{"compound": "KPd2Te3", "space_group": "R-3m", "method": "r2SCAN", "unit cell volume (hexagonal axes, 36 atoms) [Å³]": 1093}
{"compound": "CdZnCo4Zr2Hf2", "space_group": "No. 5", "method": "r2SCAN", "unit cell volume (20 atoms) [Å³]": 320.4}
{"compound": "Ba2GeP2", "space_group": "P21/c", "method": "r2SCAN", "unit cell volume (20 atoms) [Å³]": 598.1}
{"compound": "Al4LaSi3", "space_group": "No. 14", "method": "r2SCAN", "unit cell volume (Z = 4) [Å³]": 664.0}
{"compound": "VZr2B4", "space_group": "No. 71", "method": "PBEsol", "unit cell volume (Z = 2) [Å³]": 151.0}
{"compound": "GaRe2Ge2", "space_group": "No. 139", "method": "optB86b-vdW", "unit cell volume [Å³]": 145.6, "number of formula units Z": 2}
{"compound": "PbTi5", "space_group": "No. 65", "method": "MACE-MPA-0 (machine-learned potential)", "remark": "doubtful: it relaxed to a cell whose proportions differ from the given one's by over 8%", "unit cell volume (Z = 2) [Å³]": 220.0, "volume per atom [Å³]": 18.33}
{"compound": "Al4Co", "space_group": "No. 87", "method": "MACE-MPA-0 (machine-learned potential)", "unit cell volume [Å³]": 140.2, "number of formula units Z": 2}
{"compound": "Nb2LaO6", "space_group": "No. 62", "method": "r2SCAN", "unit cell volume (36 atoms) [Å³]": 473.8, "volume per atom [Å³]": 13.16}
{"compound": "ScTi2N", "space_group": "No. 160", "method": "MACE-MPA-0 (machine-learned potential)", "unit cell volume (hexagonal axes, Z = 3) [Å³]": 178.7, "volume per atom [Å³]": 14.89}
{"compound": "Sn2Fe3Mn3", "space_group": "No. 99", "method": "PET-OMat-S (machine-learned potential)", "unit cell volume (Z = 1) [Å³]": 112.8}
{"compound": "TiO2", "space_group": "No. 137", "method": "MS2", "unit cell volume (6 atoms) [Å³]": 58.68}
{"compound": "Ru2MnBa3O9", "space_group": "No. 164", "method": "r2SCAN+U", "unit cell volume [Å³]": 199.3, "number of atoms in the cell": 15}
{"compound": "Pb4F4I3Br", "space_group": "No. 107", "method": "LDA", "unit cell volume (Z = 2) [Å³]": 556.0}
{"compound": "Ga3In2P4Sb", "space_group": "No. 8", "method": "PET-OMat-S (machine-learned potential)", "unit cell volume (20 atoms) [Å³]": 492.0}
{"compound": "Mn3Cr2H5", "space_group": "No. 139", "method": "r2SCAN", "unit cell volume (Z = 2) [Å³]": 141.6}
{"compound": "BiY2SbS6", "space_group": "No. 6", "method": "r2SCAN", "unit cell volume (Z = 1) [Å³]": 238.2}
{"compound": "Pd2W4C3", "space_group": "No. 194", "method": "r2SCAN", "unit cell volume [Å³]": 217.8, "number of atoms in the cell": 18}
{"compound": "Be18CuBSe20", "space_group": "No. 121", "method": "HSE06", "unit cell volume (Z = 2) [Å³]": 1365, "volume per atom [Å³]": 17.06}
{"compound": "C18H10Cl2Bi2", "space_group": "P21/c", "method": "r2SCAN+D3(BJ)", "unit cell volume (64 atoms) [Å³]": 865.0}
{"compound": "InGeTe3", "space_group": "R-3", "method": "r2SCAN", "unit cell volume (hexagonal axes, 30 atoms) [Å³]": 1004}
{"compound": "Zn4SSe2Te", "space_group": "No. 25", "method": "PET-OMAD-S+D3(BJ) (machine-learned potential)", "unit cell volume [Å³]": 177.0, "number of atoms in the cell": 8}
{"compound": "Pt3Mo", "space_group": "No. 123", "method": "r2SCAN", "unit cell volume (Z = 1) [Å³]": 60.84}
{"compound": "Ga3Ir5Nb5As2", "space_group": "No. 119", "method": "r2SCAN", "unit cell volume (30 atoms) [Å³]": 539.1}
{"compound": "MoTeO5", "space_group": "No. 5", "method": "r2SCAN+rVV10", "unit cell volume [Å³]": 369.3, "number of formula units Z": 4}
{"compound": "NbTaSiTe4", "space_group": "No. 14", "method": "r2SCAN+rVV10", "unit cell volume (28 atoms) [Å³]": 722.4}
{"compound": "TlBiSe2", "space_group": "I4/mcm", "method": "PBEsol", "unit cell volume [Å³]": 455.8, "number of atoms in the cell": 16, "volume per atom [Å³]": 28.49}
{"compound": "RhMgBa2O6", "space_group": "No. 225", "method": "r2SCAN", "unit cell volume (Z = 4) [Å³]": 524.4}
{"compound": "PtSi3P2", "space_group": "No. 1", "method": "r2SCAN", "unit cell volume (12 atoms) [Å³]": 205.6}
{"compound": "cubic TiBaO3", "space_group": "No. 221", "method": "PET-OMAD-S (machine-learned potential)", "unit cell volume [Å³]": 62.78, "number of formula units Z": 1, "volume per atom [Å³]": 12.56}
{"compound": "Th6BS5", "space_group": "No. 12", "method": "r2SCAN", "unit cell volume (Z = 2) [Å³]": 562.3}
{"compound": "Pt3Pd2Co4Fe", "space_group": "No. 25", "method": "PET-OMat-S (machine-learned potential)", "unit cell volume (Z = 1) [Å³]": 135.1}